Simulation summary

[r2SCAN+DMFT at 600 K with a fixed double counting, paramagnetic] MgScTi₃V₃N₈ in Cm, double counting: fixed, bands: r2scan, kelvin: 600: paramagnetic DMFT band gap = 0.0 eV, maximum persistent local moment μ_loc (one Cartesian component, paramagnetic DMFT) = 0.93 Bohr magnetons, maximum DMFT instantaneous local moment √⟨m_z²⟩ = 1.95 Bohr magnetons
[PBEsol+DMFT at 600 K with a fixed double counting, paramagnetic] Y₂V₂Ge₂C in I4/mmm, double counting: fixed, bands: pbesol, kelvin: 600: paramagnetic DMFT band gap = 0.0 eV, m*/m_DFT from DMFT = 1.28, Sommerfeld coefficient γ per formula unit from DMFT = 15.7 mJ/(mol K²), maximum persistent local moment μ_loc (one Cartesian component, paramagnetic DMFT) = 0.40 Bohr magnetons, maximum DMFT instantaneous local moment √⟨m_z²⟩ = 1.86 Bohr magnetons
[PBEsol+DMFT at 600 K with a fixed double counting, paramagnetic] Mn₆Co₅Ga in Cmmm: paramagnetic DMFT band gap = 0.0 eV, maximum DMFT instantaneous local moment √⟨m_z²⟩ = 3.55 Bohr magnetons, maximum persistent local moment μ_loc (one Cartesian component, paramagnetic DMFT) = 3.35 Bohr magnetons
[PBEsol+DMFT at 600 K with a fixed double counting, paramagnetic] Lu₆MnCo₉Si₂ in P-3m1, double counting: fixed, bands: pbesol, kelvin: 600: paramagnetic DMFT band gap = 0.0 eV, local magnetic moment at long times in dynamical mean-field theory = 2.11 Bohr magnetons, DMFT instantaneous local magnetic moment = 2.78 Bohr magnetons
[PBEsol+DMFT at 600 K with a fixed double counting, paramagnetic] Hf₂MoO₆ in P-1, double counting: fixed, bands: pbesol, kelvin: 600: paramagnetic DMFT band gap = 0.59 eV, maximum persistent local moment μ_loc (one Cartesian component, paramagnetic DMFT) = 1.82 Bohr magnetons, maximum DMFT instantaneous local moment √⟨m_z²⟩ = 2.20 Bohr magnetons
[PBEsol+DMFT at 600 K with a fixed double counting, paramagnetic] Fe8Co2Al9Si in P4/m, double counting: fixed, bands: pbesol, kelvin: 600: paramagnetic DMFT band gap = 0.0 eV, m*/m_DFT from DMFT = 2.44, Sommerfeld coefficient γ per formula unit from DMFT = 90.7 mJ/(mol K²), maximum persistent local moment μ_loc (one Cartesian component, paramagnetic DMFT) = 0.92 Bohr magnetons, maximum DMFT instantaneous local moment √⟨m_z²⟩ = 1.85 Bohr magnetons
[r2SCAN+DMFT at 600 K with U = 6.9 eV, J = 0.44 eV and a fixed double counting, paramagnetic] Co₈Sn in R-3, u: 6.9, j: 0.44, double counting: fixed, bands: r2scan, kelvin: 600: paramagnetic DMFT band gap = 0.0 eV, maximum persistent local moment μ_loc (one Cartesian component, paramagnetic DMFT) = 0.56 Bohr magnetons, maximum DMFT instantaneous local moment √⟨m_z²⟩ = 1.44 Bohr magnetons
[r2SCAN+DMFT at 600 K with J = 0.95 eV and a fixed double counting, paramagnetic] MnOs₃ in P6₃/mmc, j: 0.95, double counting: fixed, bands: r2scan, kelvin: 600: paramagnetic DMFT band gap = 0.0 eV, m*/m_DFT from DMFT = 1.30, Sommerfeld coefficient γ per formula unit from DMFT = 9.8 mJ/(mol K²), maximum persistent local moment μ_loc (one Cartesian component, paramagnetic DMFT) = 0.60 Bohr magnetons, maximum DMFT instantaneous local moment √⟨m_z²⟩ = 2.22 Bohr magnetons
[r2SCAN+DMFT at 600 K with a fixed double counting, paramagnetic] BaRh₅P₃ in Cmcm: paramagnetic DMFT band gap = 0.0 eV, m*/m_DFT from DMFT = 1.11, Sommerfeld coefficient γ per formula unit from DMFT = 8.0 mJ/(mol K²), maximum DMFT instantaneous local moment √⟨m_z²⟩ = 1.18 Bohr magnetons, maximum persistent local moment μ_loc (one Cartesian component, paramagnetic DMFT) = 0.07 Bohr magnetons
[r2SCAN+DMFT at 600 K with a fixed double counting, paramagnetic] La₁₃CoPdBi₁₀Te₃ in R3, double counting: fixed, bands: r2scan, kelvin: 600: paramagnetic DMFT band gap = 0.0 eV
[r2SCAN+DMFT at 600 K with a fixed double counting, paramagnetic] Mn₁₁Pb₂As₆ in P-3m1, double counting: fixed, kelvin: 600: paramagnetic DMFT band gap = 0.0 eV, maximum persistent local moment μ_loc (one Cartesian component, paramagnetic DMFT) = 3.98 Bohr magnetons, maximum DMFT instantaneous local moment √⟨m_z²⟩ = 4.06 Bohr magnetons
[PBEsol+DMFT at 600 K with a fixed double counting, paramagnetic] cubic Laves phase TaCo₂: paramagnetic DMFT band gap = 0.0 eV, m*/m_DFT from DMFT = 1.39, Sommerfeld coefficient γ per formula unit from DMFT = 19.4 mJ/(mol K²), maximum DMFT instantaneous local moment √⟨m_z²⟩ = 1.50 Bohr magnetons, maximum persistent local moment μ_loc (one Cartesian component, paramagnetic DMFT) = 0.28 Bohr magnetons
[PBEsol+DMFT at 600 K, paramagnetic] NbSi₂N₄ in P6₃/mmc, double counting: following, bands: pbesol, kelvin: 600: paramagnetic DMFT band gap = 0.0 eV, m*/m_DFT from DMFT = 1.30, Sommerfeld coefficient γ per formula unit from DMFT = 8.4 mJ/(mol K²), maximum persistent local moment μ_loc (one Cartesian component, paramagnetic DMFT) = 0.30 Bohr magnetons, maximum DMFT instantaneous local moment √⟨m_z²⟩ = 1.58 Bohr magnetons
[r2SCAN+DMFT at 600 K, paramagnetic] Ba₈CoNb₆O₂₄ in P-3m1, double counting: following, kelvin: 600: paramagnetic DMFT band gap = 2.5 eV, maximum persistent local moment μ_loc (one Cartesian component, paramagnetic DMFT) = 2.86 Bohr magnetons, maximum DMFT instantaneous local moment √⟨m_z²⟩ = 2.89 Bohr magnetons
[r2SCAN+DMFT at 600 K with a fixed double counting, paramagnetic] VMo₃S₈ in P-6m2, double counting: fixed, bands: r2scan, kelvin: 600: paramagnetic DMFT band gap = 0.0 eV, m*/m_DFT from DMFT = 1.45, Sommerfeld coefficient γ per formula unit from DMFT = 11.6 mJ/(mol K²), maximum persistent local moment μ_loc (one Cartesian component, paramagnetic DMFT) = 0.45 Bohr magnetons, maximum DMFT instantaneous local moment √⟨m_z²⟩ = 1.78 Bohr magnetons
[r2SCAN+DMFT at 600 K with a fixed double counting, paramagnetic] Hf₄FeC₃P₂ in P2₁/m, double counting: fixed, bands: r2scan, kelvin: 600: paramagnetic DMFT band gap = 0.0 eV, m*/m_DFT from DMFT = 1.29, Sommerfeld coefficient γ per formula unit from DMFT = 13.6 mJ/(mol K²), maximum persistent local moment μ_loc (one Cartesian component, paramagnetic DMFT) = 0.38 Bohr magnetons, maximum DMFT instantaneous local moment √⟨m_z²⟩ = 1.67 Bohr magnetons
[r2SCAN+DMFT at 600 K with U = 5.7 eV, J = 0.76 eV and a fixed double counting, paramagnetic] Mo₃Cr in P4/nmm, u: 5.7, j: 0.76, double counting: fixed, bands: r2scan, kelvin: 600: paramagnetic DMFT band gap = 0.0 eV, m*/m_DFT from DMFT = 1.31, Sommerfeld coefficient γ per formula unit from DMFT = 6.8 mJ/(mol K²), maximum persistent local moment μ_loc (one Cartesian component, paramagnetic DMFT) = 0.31 Bohr magnetons, maximum DMFT instantaneous local moment √⟨m_z²⟩ = 2.11 Bohr magnetons